Calculations on Re<sub>2</sub>NbS<sub>4</sub>Se<sub>2</sub> (space group P3m1, No. 156) with MACE-MPA-0 (machine-learned potential) (remark: doubtful: it includes the strain energy of another functional's geometry) yield a formation enthalpy of -0.47 eV/atom.
With r2SCAN+rVV10, we obtain for ordered Ba<sub>0.5</sub>Sr<sub>0.5</sub>Te (space group P4/mmm, No. 123) (T = 300 K) a cubic force at classical thermal amplitudes (% of harmonic) of 20, a 4ph percentage of the scattering rate of heat-carrying modes of 17 and a coherences' conductivity κ<sub>C</sub> as a percentage of total lattice thermal conductivity of 1.
With r²SCAN, we obtain for Zr<sub>2</sub>YB<sub>6</sub> (space group P6/mmm, No. 191) a resistivity × MFP, worst axis of 18.1 ×10⁻¹⁶ Ω m².
Calculations on Li4PtHfO6 (space group C2) with HSE06 yield a computed direct band gap of 4.20 eV, a computed E<sub>g</sub>^SOC of 4.07 eV and a computed lowest direct bandgap including spin-orbit interaction of 4.15 eV.